Simulation summary

Q: What does r2SCAN give for N1 Re2 W1 [P3m1, No. 156] (remark: with spin-orbit coupling)?
A: The formation energy with respect to competing phases is 75 meV atom⁻¹.

Task: estimate the r2SCAN result for Co3 Fe5 Ni1 Pd1 [Cm, No. 8].
Answer: mean atomic volume 11.9 Å^3/atom

Task: estimate the r2SCAN+U result for Ta2VO6 [C2/m].
Answer: energy above the hull (EAH) 91 meV atom⁻¹, density 7.48 g/cc and spin-orbit-corrected formation energy per atom -2.937 eV per atom

Task: estimate the r2SCAN with HSE06 band edges result for oxygen at the phosphorus position in Cu1 Mg1 P1 [Pnma, No. 62].
Answer: no. of unpaired e⁻ (charge +1) 0.00, no. of unpaired e⁻ (charge 0) 1 and no. of unpaired e⁻ (charge -1) 0.00

Q: What does r2SCAN give for Ni8 Pt1 [I4/mmm, No. 139] (remark: metallic, and in good metals electrons carry most of the heat)?
A: The ratio of bulk modulus to shear modulus is 2.16, the speed of longitudinal sound waves is 5.74 km/s, the S-wave velocity V_S is 3.07 km/s, the mean sound speed is 3.43 km/s, the Debye temperature is 457 K and the κ_ph,min is 1.3 W/(m·K).

Q: What does r2SCAN give for CaZn4Al2 [I4/mmm]?
A: The Zn quadrupolar coupling constant C_Q (absolute value) is 3.67 MHz, the position of the highest-frequency peak in the zinc NQR spectrum is 1.08 MHz, the electric field gradient (EFG) V_zz at aluminum nuclei is -1.35 ×10²¹ V/m², the Al quadrupolar asymmetry parameter η_Q is 0.00, the Al quadrupolar coupling constant C_Q (absolute value) is 4.77 MHz and the position of the highest-frequency peak in the aluminum NQR spectrum is 1.43 MHz.

Q: What does r2SCAN give for La2 Mn1 S6 Ti1 [P2_1/c, No. 14]?
A: The largest sphere-integrated spin magnetisation is 4.19 μB and the min E(other magnetic orders) − min E(altermagnetic orders) is -9.1 meV per magnetic atom.

Q: What does r2SCAN give for Pt2 Ta1 [Cmcm, No. 63] (under +1.5% shear between [001] and [100])?
A: The calculated band-gap energy is 0.00 eV.

Task: estimate the r2SCAN+U result for LuCu3Fe4O12 [Im-3].
Answer: magnetic moment per atom 0.00 μB per atom

Task: estimate the r2SCAN result for Cr2 Li3 Np1 S6 [C2/m, No. 12].
Answer: b-axis electron effective mass 1.5 mₑ, electron effective mass at 5° from the a axis 1.5 mₑ and m_e* at 5° from the ab-plane normal 6.9 mₑ

Q: What does r2SCAN+rVV10 give for Ir2 La2 Te1 [P6_3/mmc, No. 194]?
A: The unscreened free-carrier plasma energy ħω_p is 1.68 eV, the lowest plasmon energy is 13.05 eV, the interband threshold energy E_ib is 0.56 eV, the solar absorptance of an opaque sample is 53 %, the visible transmittance T_vis at a film thickness of 10 nm is 26 % and the width of the energy range where the principal components of Re ε differ in sign is 0.02 eV.

Task: estimate the r2SCAN result for In1 K1 O6 Te2 [Pnma, No. 62].
Answer: energy above the hull (EAH) 0.0 meV atom⁻¹, cohesive energy (E_coh) 3.98 eV per atom, density 5.15 g/cc and spin-orbit-corrected formation energy per atom -1.481 eV per atom